Computed values

NbCu$_2$Al [P4mm] by DFT-PBEsol => conventional cell volume 54.88 Å³, number of atoms in the cell 4
KCo4Al2As2 [P4/mmm] by DFT-r2SCAN => conventional cell volume 144.1 Å³, number of formula units Z 1
ScRhCuSi [F-43m] by DFT-PBEsol => conventional cell volume 223.5 Å³, number of atoms in the cell 16
MnRhZrO$_5$ [P2$_1$/c] by r²SCAN+U => conventional cell volume (32 atoms) 346.6 Å³
ZrNb$_4$TaGe$_4$ [P4/m] by SevenNet-l3i5 (machine-learned potential) => conventional cell volume (10 atoms) 174.5 Å³
Rh$_2$CoSn [I4/mmm] by DFT-r2SCAN => conventional cell volume 117.6 Å³, number of formula units Z 2
Tl2LiInCl6 [P-3m1] by DFT (LDA) => conventional cell volume (Z = 1) 235.8 Å³
RhAuCd4 [P4/mmm] by DFT-r2SCAN => conventional cell volume (Z = 1) 132.3 Å³
In$_3$PAsSb [Imm2] by DFT-PBEsol => conventional cell volume 351.2 Å³, number of formula units Z 2
BiSbS$_3$ [C2/m] by DFT (LDA) (remark: doubtful: it relaxed to a cell whose proportions differ from the given one's by over 8%) => conventional cell volume (Z = 4) 467.9 Å³
Cd$_4$SSe$_3$ [C2/m] by DFT-r2SCAN => conventional cell volume (16 atoms) 357.9 Å³, volume per atom 22.37 Å³
Pt$_2$CuLi [Pmmm] by DFT-HSE06 => conventional cell volume 54.39 Å³, number of formula units Z 1
MgO [Fm-3m] by PBE0 => conventional cell volume 74.24 Å³, number of atoms in the cell 8
Sc$_5$Pd$_2$ [C2/c] by DFT-r2SCAN => conventional cell volume (28 atoms) 610.4 Å³
BaMgZnP$_2$ [P3m1] by r²SCAN+rVV10 => conventional cell volume (Z = 1) 116.5 Å³, volume per atom 23.31 Å³
AlBN$_2$ [Cm] by DFT-r2SCAN => conventional cell volume (Z = 4) 138.5 Å³
BiSb$_2$Te$_3$ [P$\bar{3}$m1] by r²SCAN+rVV10 => conventional cell volume (12 atoms) 400.6 Å³
terbium(III) selenide [Pnma] by r²SCAN+rVV10 => conventional cell volume (20 atoms) 489.6 Å³, volume per atom 24.48 Å³
CaMgH4 [I41md] by PET-OMat-S (machine-learned potential) => conventional cell volume 309.4 Å³, number of atoms in the cell 24
Zr$_4$CuZn [P4/mmm] by DFT-r2SCAN => conventional cell volume (Z = 1) 119.0 Å³, volume per atom 19.83 Å³
Ag2GaBO4 [I-4] by DFT-r2SCAN => conventional cell volume (Z = 2) 179.8 Å³
beta′-TaRu by DFT-PBEsol => conventional cell volume (2 atoms) 31.00 Å³, volume per atom 15.50 Å³
SrSi$_7$P$_{10}$ [P1] by DFT-r2SCAN => conventional cell volume (18 atoms) 365.9 Å³
Cu2CdSiS2Se2 [C2] by DFT-r2SCAN => conventional cell volume 330.6 Å³, number of atoms in the cell 16, volume per atom 20.66 Å³
Y2STeSe [#8] by r²SCAN+D3(BJ) => conventional cell volume (Z = 6) 880.4 Å³
MnGe$_2$SSe$_2$ [Imm2] by DFT-PBEsol => conventional cell volume (Z = 2) 237.5 Å³
ZnCo$_3$C [Pm$\bar{3}$m] by DFT-PBE => conventional cell volume (5 atoms) 51.73 Å³
CsTlF$_4$ [P4/mmm] by DFT-PBE => conventional cell volume 137.3 Å³, number of atoms in the cell 6
Sr2HfTiO6 [Pmm2] by DFT-PBE => conventional cell volume 133.8 Å³, number of formula units Z 1
SrCu$_3$ [R$\bar{3}$m] by DFT-r2SCAN => conventional cell volume (hexagonal axes, Z = 3) 237.1 Å³
iron distannide [I4/mcm] by PET-OMat-S (machine-learned potential) => conventional cell volume 230.4 Å³, number of atoms in the cell 12
cadmium silicon phosphide chalcopyrite by PBEsol+D3 => conventional cell volume 328.1 Å³, number of formula units Z 4